Computed values

crystal, symmetry, theory, remark, bulk over shear modulus, longitudinal sound speed [km/s], transverse sound speed [km/s], mean sound speed [km/s], Debye temperature [K], minimum lattice thermal conductivity [W/(m K)]
CaNi5Zn7, Imm2, r2SCAN meta-GGA, "metallic, and in good metals electrons carry most of the heat", 2.29, 5.07, 2.66, 2.98, 372, 1.0
Ga3VZr4, I4/mcm, r2SCAN meta-GGA, "metallic, and in good metals electrons carry most of the heat", 1.87, 5.31, 2.97, 3.30, 369, 0.88